With r²SCAN, we obtain for B2 AuCd in Pm-3m an unscreened Drude plasma energy of 9.15 eV, a plasmonic quality factor −ε_1/ε_2 at 633 nm of 1.0, a total solar absorptance of an opaque surface of 16 %, a daylight transmittance of a 10 nm film of 20 % and a mean imaginary dielectric constant ε₂ due to interband transitions at wavelengths of 800 to 2500 nm of 15.
Calculations on La3Cu4Sn4 in No. 71 with r²SCAN yield an unscreened Drude plasma energy of 2.78 eV, a smallest principal Drude plasma energy ħω_p of 2.40 eV, a lowest plasmon frequency of 13.09 eV, a total solar absorptance of an opaque surface of 50 %, a daylight transmittance of a 10 nm film of 22 % and a width of the energy range where the principal components of Re ε differ in sign of 0.00 eV.